formula; symmetry; method; energy per atom referenced to the Pnma structure [meV/atom]
HfSi; F-43m; MACE-MPA-0 (machine-learned potential); 1336